Computed values

Formula, Symmetry, Functional, Remark, Net magnetic moment [μB/formula unit]
Mn-Co-Al compound MnCo₂Al₃, P4/mmm, MS-B86bl, other calculations of this phase find no net moment, 1.60
bismuthinite (Bi2S3), Pnma, PBE, -, 0.00
InGaF6, R-3, r2SCAN, -, 0.00
LiTbNiSb₂ (lithium terbium nickel antimonide), P4/nmm, r2SCAN, 4f moments left out, 0.00
AuBe5-type Cu₅Zr, -, r2SCAN, -, 0.00
Y-Tc-Ru-Al compound Y₂TcRu₂Al, C2/m, PBEsol, -, 0.00
InAl₂Br₈ (indium aluminum bromide), C2/m, r²SCAN+rVV10, -, 0.00
W₄CuSi₇ (tungsten copper silicide), P4mm, r2SCAN, -, 0.00